Calculated properties

CsCl-type CsAu (Pm-3m) was studied in r²SCAN, where its net magnetic moment equals 0.0 μB/atom. Within r²SCAN, Dy1 S3 Sc1 (R32) is found to have a volume of 23 Å³/atom.